First-principles data

DD-RSH-CAM with spin-orbit coupling predicts that W3MoS8 (P-6m2) has a computed smallest vertical gap relative to the band gap Eg, both from DD-RSH-CAM of 0.34 eV.